First-principles data

When holes in ScInSnF6 (P3m1) is calculated with HSE06 + spin-orbit coupling (remark: The holes are so heavy that they may hop rather than move in bands, which the calculation assumes), the (PF/τ)_max (300 K) is 9.9 ×10¹⁰ W/(m K² s), the (PF/τ)_max (600 K) is 12 ×10¹⁰ W/(m K² s) and the (PF/τ)_max (900 K) is 11 ×10¹⁰ W/(m K² s).
We ran HSE06 + spin-orbit coupling on electrons in Pb2B2O5 (P1) and found that its (PF/τ)_max (300 K) is 5.7 ×10¹⁰ W/(m K² s), its (PF/τ)_max (600 K) is 14 ×10¹⁰ W/(m K² s) and its (PF/τ)_max (900 K) is 19 ×10¹⁰ W/(m K² s).
We ran HSE06 + spin-orbit coupling on CB electrons in SeS2 (C2, No. 5) and found that its (PF/τ)_max (300 K) is 15 ×10¹⁰ W/(m K² s), its (PF/τ)_max (600 K) is 45 ×10¹⁰ W/(m K² s) and its (PF/τ)_max (900 K) is 71 ×10¹⁰ W/(m K² s).
When CB electrons in Ca3SbAs (Pmmn, No. 59) is calculated with HSE06 + spin-orbit coupling, the (PF/τ)_max (300 K) is 13 ×10¹⁰ W/(m K² s), the (PF/τ)_max (600 K) is 34 ×10¹⁰ W/(m K² s) and the (PF/τ)_max (900 K) is 52 ×10¹⁰ W/(m K² s).